DFT results

Compound	Symmetry	Case	Functional	Remark	Result
Fe69Zr13Ni11B7 metallic glass (at.%)	-	-	DFT-r2SCAN	a learned potential made the glass	density 7.509 g/cm³; formation energy 0.018 eV/atom
KBiW2O8 (potassium bismuth tungstate)	C2/c	-	DFT-r2SCAN	-	static permittivity 32
SnRhRuMg	F-43m	-	DFT-r2SCAN	-	plasma frequency 5.64 eV; rms Fermi velocity 7.91 ×10⁵ m/s; resistivity times mean free path 12.3 ×10⁻¹⁶ Ω m²
Ru2YLaSi4	Pm	-	DFT-r2SCAN	-	absorption of a small sphere in water (400 to 700 nm) 13 μm²/μm³; absorption of a small sphere in water (700 to 1350 nm) 7.0 μm²/μm³
C8H8N2Na2O14U	P-1	-	r²SCAN+U	-	bulk modulus 28 GPa
MnCo4Ni4	I4/mmm	-	DFT-r2SCAN	-	site moments (Mn) 3.49 μB; site moments (Co) 1.97 μB; site moments (Ni) 0.75 μB
CaCoP2O8	C2/m	-	r²SCAN+U	-	site moments (Co) 2.87 μB
rock-salt ErSb	Fm-3m	electrons	r²SCAN + spin-orbit coupling	The undoped crystal's own electrons and holes change the coefficient by 10 μV/K or more up to 10²⁰ per cm³ at 300 K, up to 10²¹ at 600 K and up to 10²¹ at 900 K, and the second set's often at heavier doping and lower temperature too. Those values hang on the overlap, and on giving electrons and holes the same relaxation time. r2SCAN can close a real gap. In the DFT code and without spin-orbit coupling, HSE06 gives these bands no gap	Seebeck coefficient at 600 K (doping 1e+18 per cm³) -13 μV/K; Seebeck coefficient at 600 K (doping 1e+19 per cm³) -13 μV/K; Seebeck coefficient at 600 K (doping 1e+20 per cm³) -14 μV/K; Seebeck coefficient at 600 K (doping 1e+21 per cm³) -19 μV/K